Formula & Symmetry & Case & Theory & Remark & Result & experiment \\
\hline
EuGe2-type barium disilicide & - & -2.4% uniaxial strain along [0001] & HSE06 & - & lowest optical phonon frequency at Γ (imaginary shown as negative) 147.4 cm⁻¹ & - \\
BeZn4Se4Te & Imm2 & - & PBEsol & - & lowest optical phonon frequency at Γ (imaginary shown as negative) 46.08 cm⁻¹ & - \\
Y3LiAl2 & P4/mmm & on the lattice of Sc3LiAl2 & PBEsol & - & lowest optical phonon frequency at Γ (imaginary shown as negative) 99.23 cm⁻¹ & - \\
TaWMo2S8 & P3m1 & +1.5% biaxial strain in the (0001) plane, other dimensions held & r2SCAN+D3(BJ) & - & lowest optical phonon frequency at Γ (imaginary shown as negative) 17.14 cm⁻¹ & - \\
MgIn2SnAs4 & I-42m & - & r2SCAN & - & lowest optical phonon frequency at Γ (imaginary shown as negative) 60.79 cm⁻¹ & - \\
bixbyite indium oxide & Ia-3 & +3% biaxial strain in the (111) plane & r2SCAN & - & lowest optical phonon frequency at Γ (imaginary shown as negative) 97.19 cm⁻¹; mean clamped-ion dielectric constant 4.444; zero-frequency electronic refractive index (directional average) 2.108 & unstrained In2O3 (Ia-3): electronic permittivity 3.95, refractive index 1.95 (at 1250 nm) \\
TaV2C2 & Immm & - & SevenNet-l3i5 (machine-learned potential) & - & lowest optical phonon frequency at Γ (imaginary shown as negative) 108.1 cm⁻¹ & - \\
CsKIn2O2 & Cm & +2.4% shear strain between [001] and [010] & PBEsol & - & lowest optical phonon frequency at Γ (imaginary shown as negative) 54.73 cm⁻¹ & - \\
As2O2S & C2/c & - & r2SCAN & doubtful: it relaxed to a cell whose proportions differ from the given one's by over 8% & lowest optical phonon frequency at Γ (imaginary shown as negative) 49.01 cm⁻¹; mean clamped-ion dielectric constant 4.642; zero-frequency electronic refractive index (directional average) 2.155 & - \\
BeAg2TiO4 & I-42m & - & r2SCAN & - & lowest optical phonon frequency at Γ (imaginary shown as negative) 16.98 cm⁻¹; mean clamped-ion dielectric constant 4.858; zero-frequency electronic refractive index (directional average) 2.204 & - \\
Ba6IrO & P-31m & - & SevenNet-l3i5 (machine-learned potential) & - & lowest optical phonon frequency at Γ (imaginary shown as negative) 10.20 cm⁻¹ & - \\
MoCu3Zn2 & P4/mmm & - & PBEsol & - & lowest optical phonon frequency at Γ (imaginary shown as negative) 91.32 cm⁻¹; 300 K lattice-scattering resistivity in the basal plane 8.750 μΩ-cm; phonon contribution to the c-axis resistivity at 300 K 17.38 μΩ-cm; λ 0.487; electron mean free path (EMFP) at 300 K 9.825 nm & - \\
ordered Ga0.8Al0.2Sb & Imm2 & +4.5% shear strain between [001] and [010] & MACE-MPA-0 (machine-learned potential) & - & lowest optical phonon frequency at Γ (imaginary shown as negative) 45.74 cm⁻¹ & - \\
Ta2AlC MAX phase & P6_3/mmc & -3% biaxial strain in the (11-20) plane, other dimensions held & HSE06 & - & lowest optical phonon frequency at Γ (imaginary shown as negative) 74.24 cm⁻¹ & - \\
HfSnO4 & Cmmm & - & PET-MAD-S 1.6 (machine-learned potential) & - & lowest optical phonon frequency at Γ (imaginary shown as negative) 118.7 cm⁻¹; mean phonon thermal conductivity κ_ph at a temperature of 300 K 31.02 W/mK; κ_l,avg (300 K, no isotope scattering) 31.61 W/mK & - \\
CaPdAl6 & P4/mmm & -1.6% biaxial strain in the (001) plane & PBEsol & - & lowest optical phonon frequency at Γ (imaginary shown as negative) 102.0 cm⁻¹ & - \\